Computed values

With DFT (r2SCAN), we obtain for TiNiRhSn in F-43m a real part of the dielectric constant at a wavelength of 633 nm of 12 and an imaginary part of the dielectric constant at a wavelength of 633 nm of 20.
With DFT (r2SCAN), we obtain for Sr3Ge2Si2 in #12 a real part of the dielectric constant at a wavelength of 633 nm of 6.8 and an imaginary part of the dielectric constant at a wavelength of 633 nm of 11.
Calculations on YCu4Sn in #216 with DFT (r2SCAN) yield a real part of the dielectric constant at a wavelength of 633 nm of -16 and an imaginary part of the dielectric constant at a wavelength of 633 nm of 44.
Calculations on Cu6ZnAl5 in #71 with DFT (r2SCAN) yield a real part of the dielectric constant at a wavelength of 633 nm of -13 and an imaginary part of the dielectric constant at a wavelength of 633 nm of 39.
With r²SCAN+rVV10, we obtain for Ba3Zn2Sb4 in #12 a real part of the dielectric constant at a wavelength of 633 nm of 18 and an imaginary part of the dielectric constant at a wavelength of 633 nm of 8.1.
Calculations on CaPtCd in #62 with DFT (r2SCAN) yield a real part of the dielectric constant at a wavelength of 633 nm of -4.4 and an imaginary part of the dielectric constant at a wavelength of 633 nm of 16.
With r²SCAN+rVV10, we obtain for antiperovskite La3AlN in Pm-3m a real part of the dielectric constant at a wavelength of 633 nm of -8.5 and an imaginary part of the dielectric constant at a wavelength of 633 nm of 18.
Calculations on ordered SrMg0.2Zn0.8 in #123 with DFT (r2SCAN) yield a real part of the dielectric constant at a wavelength of 633 nm of -6.4 and an imaginary part of the dielectric constant at a wavelength of 633 nm of 12.
Calculations on La2IrGa3 in #69 with DFT (r2SCAN) yield a real part of the dielectric constant at a wavelength of 633 nm of -2.8 and an imaginary part of the dielectric constant at a wavelength of 633 nm of 11.
With DFT (r2SCAN), we obtain for Nb2W5 in #166 a real part of the dielectric constant at a wavelength of 633 nm of -3.0 and an imaginary part of the dielectric constant at a wavelength of 633 nm of 25.
Calculations on CaSc4Cu5 in #123 with DFT (r2SCAN) yield a real part of the dielectric constant at a wavelength of 633 nm of -4.1 and an imaginary part of the dielectric constant at a wavelength of 633 nm of 7.9.
Calculations on Sc2IrIn in #123 with DFT (r2SCAN) yield a real part of the dielectric constant at a wavelength of 633 nm of 0.90 and an imaginary part of the dielectric constant at a wavelength of 633 nm of 20.
Calculations on Mg5AuGa2 in Pbam with DFT (r2SCAN) yield a real part of the dielectric constant at a wavelength of 633 nm of -26 and an imaginary part of the dielectric constant at a wavelength of 633 nm of 24.
With DFT (r2SCAN), we obtain for Y8P3OS4 in #166 a real part of the dielectric constant at a wavelength of 633 nm of -2.0 and an imaginary part of the dielectric constant at a wavelength of 633 nm of 1.9.
With DFT (r2SCAN), we obtain for BaAu2Al2 in #139 a real part of the dielectric constant at a wavelength of 633 nm of -11 and an imaginary part of the dielectric constant at a wavelength of 633 nm of 12.
Calculations on La3MgO in #221 with r²SCAN+rVV10 yield a real part of the dielectric constant at a wavelength of 633 nm of -13 and an imaginary part of the dielectric constant at a wavelength of 633 nm of 21.
Calculations on BaPd6Ga12 in #166 with DFT (r2SCAN) yield a real part of the dielectric constant at a wavelength of 633 nm of -7.6 and an imaginary part of the dielectric constant at a wavelength of 633 nm of 26.
Calculations on Pd8AuIn2 in #12 with DFT (r2SCAN) yield a real part of the dielectric constant at a wavelength of 633 nm of -8.2 and an imaginary part of the dielectric constant at a wavelength of 633 nm of 17.
Calculations on Sr2ScPd4Sn3 in #115 with DFT (r2SCAN) yield a real part of the dielectric constant at a wavelength of 633 nm of -4.7 and an imaginary part of the dielectric constant at a wavelength of 633 nm of 11.
With DFT (r2SCAN), we obtain for TiRu3Al2 in #123 a real part of the dielectric constant at a wavelength of 633 nm of 11 and an imaginary part of the dielectric constant at a wavelength of 633 nm of 11.
Calculations on MgPdIr2O6 in #65 with DFT (r2SCAN) yield a real part of the dielectric constant at a wavelength of 633 nm of 5.7 and an imaginary part of the dielectric constant at a wavelength of 633 nm of 3.0.
Calculations on TaVRu2 in #123 with DFT (r2SCAN) yield a real part of the dielectric constant at a wavelength of 633 nm of 7.7 and an imaginary part of the dielectric constant at a wavelength of 633 nm of 33.
Calculations on Nb4AlSb2 in #140 with DFT (r2SCAN) yield a real part of the dielectric constant at a wavelength of 633 nm of 7.7 and an imaginary part of the dielectric constant at a wavelength of 633 nm of 25.
Calculations on RuCuAl2 in #123 with DFT (r2SCAN) yield a real part of the dielectric constant at a wavelength of 633 nm of -4.6 and an imaginary part of the dielectric constant at a wavelength of 633 nm of 10.
Calculations on In5Sn2 in #12 with DFT (r2SCAN) yield a real part of the dielectric constant at a wavelength of 633 nm of -37 and an imaginary part of the dielectric constant at a wavelength of 633 nm of 27.
With r²SCAN+U, we obtain for CrRuO4 in I41md a real part of the dielectric constant at a wavelength of 633 nm of 3.0 and an imaginary part of the dielectric constant at a wavelength of 633 nm of 7.0.
Calculations on Ti3TaFe2 in P4/mmm with DFT (r2SCAN) yield a real part of the dielectric constant at a wavelength of 633 nm of 2.9 and an imaginary part of the dielectric constant at a wavelength of 633 nm of 26.
Calculations on Y2Ag2Zn15 in R-3m with DFT (r2SCAN) yield a real part of the dielectric constant at a wavelength of 633 nm of -1.6 and an imaginary part of the dielectric constant at a wavelength of 633 nm of 18.
With DFT (r2SCAN), we obtain for BiRhTe in #31 a real part of the dielectric constant at a wavelength of 633 nm of 10 and an imaginary part of the dielectric constant at a wavelength of 633 nm of 29.
Calculations on SrGaAl in #129 with DFT (r2SCAN) yield a real part of the dielectric constant at a wavelength of 633 nm of 13 and an imaginary part of the dielectric constant at a wavelength of 633 nm of 31.
Calculations on Nb2W3Mo4 in #164 with DFT (r2SCAN) yield a real part of the dielectric constant at a wavelength of 633 nm of -2.1 and an imaginary part of the dielectric constant at a wavelength of 633 nm of 27.
With DFT (r2SCAN), we obtain for Ba3In4Al2 in #12 a real part of the dielectric constant at a wavelength of 633 nm of 2.9 and an imaginary part of the dielectric constant at a wavelength of 633 nm of 5.8.